Computed values

Y3Ag4InS8 (space group C2/m) by DFT (PBEsol) -> cell volume V (32 atoms) 817.9 Å³, volume per atom 25.56 Å³
PtNi3 (space group Pmmm) by PET-OMat-S (machine-learned potential) -> cell volume V (4 atoms) 48.54 Å³
Li2CaSiO4 (space group I-42m) by r2SCAN meta-GGA -> cell volume V 163.4 Å³, number of formula units Z 2
CaGeN2 (space group Pna21, #33) by r2SCAN meta-GGA -> cell volume V 216.8 Å³, number of formula units Z 4
NbCoPdSi2 (space group I-4m2) by TM -> cell volume V (10 atoms) 137.2 Å³, volume per atom 13.72 Å³
AlIrRuTi (space group F-43m, #216) by SCAN -> cell volume V 219.5 Å³, number of formula units Z 4
AlAu6La2 (space group P-3m1, #164) by HSE06 hybrid DFT -> cell volume V (9 atoms) 195.9 Å³, volume per atom 21.77 Å³
Ni9Fe11Si12 (space group Amm2, #38) by r2SCAN meta-GGA -> cell volume V (Z = 2) 720.0 Å³
W2VSe6 (space group P-31m, #162) by r2SCAN+rVV10 -> cell volume V (Z = 1) 185.1 Å³, volume per atom 20.56 Å³
Pb3Ge2Si (space group P3m1) by r2SCAN+rVV10 -> cell volume V (Z = 1) 184.7 Å³, volume per atom 30.78 Å³
ordered Hf0.5Zr0.5Se2 (space group P-4m2, #115) by DFT (PBEsol) -> cell volume V 138.5 Å³, number of atoms in the cell 6
NbHg3F6 (space group P-31m, #162) by r2SCAN+rVV10 -> cell volume V (Z = 1) 163.7 Å³
cubic TaC by r2SCAN meta-GGA -> cell volume V (8 atoms) 88.85 Å³, volume per atom 11.11 Å³
NiCuSb (space group F-43m, #216) by r2SCAN meta-GGA -> cell volume V (Z = 4) 193.0 Å³
KSbSeS (space group P-1) by r2SCAN+rVV10 -> cell volume V 243.6 Å³, number of formula units Z 2, volume per atom 30.45 Å³
MgZrRu2 (space group Fm-3m) by r2SCAN meta-GGA -> cell volume V 256.0 Å³, number of formula units Z 4
AlGa4P4Sb (space group Imm2, #44) by DFT (PBEsol) -> cell volume V 433.1 Å³, number of formula units Z 2
Mg2La2S5 (space group Cmc21, #36) by DFT (PBE) -> cell volume V (36 atoms) 792.4 Å³, volume per atom 22.01 Å³
WIrO4 (space group Cmmm) by r2SCAN meta-GGA -> cell volume V 132.2 Å³, number of atoms in the cell 12, volume per atom 11.02 Å³
Ga4Mn12Sr3NaK3As14Te2 (space group P-3m1, #164) by r2SCAN meta-GGA -> cell volume V 971.9 Å³, number of formula units Z 1
Mo2W5Nb (space group I4/mmm, #139) by DFT-LDA -> cell volume V 249.3 Å³, number of atoms in the cell 16
HfZrTi2O8 (space group Pm) by DFT (PBE) -> cell volume V 133.0 Å³, number of formula units Z 1
GaZn3Ir4 (space group Im-3m, #229) by r2SCAN meta-GGA -> cell volume V 217.1 Å³, number of formula units Z 2
Al2Ni3ZnTi2 (space group P-4m2, #115) by WC -> cell volume V (Z = 1) 102.3 Å³
CoPt2 (space group I4/mmm) by r2SCAN meta-GGA -> cell volume V 84.11 Å³, number of formula units Z 2
Sc3CNF2 (space group P21/m, #11) by r2SCAN+rVV10 -> cell volume V 168.8 Å³, number of formula units Z 2
Pt2Sc3Mg (space group P4/mmm, #123) by HISS -> cell volume V (Z = 1) 115.2 Å³, volume per atom 19.20 Å³
Mo2WRu (space group Fm-3m, #225) by PET-OMAD-S (machine-learned potential) -> cell volume V (16 atoms) 240.7 Å³, volume per atom 15.04 Å³
ZrO2 (space group C2/m) by rigid-ion Morse (force field) -> cell volume V (Z = 8) 361.6 Å³
Be4Ni3Co (space group I4/mmm, #139) by r2SCAN meta-GGA -> cell volume V (Z = 2) 137.4 Å³
Rb3ScBr6 (space group R-3) by r2SCAN meta-GGA -> cell volume V (hexagonal axes) 1161 Å³, number of atoms in the cell 30
MoHfSi4C6 (space group Pmm2, #25) by DFT (PBEsol) -> cell volume V 138.3 Å³, number of atoms in the cell 12